tetragonal YRu₂P₂ in I4/mmm / MACE-MPA-0 (machine-learned potential) / ΔEf: -1.0 eV atom⁻¹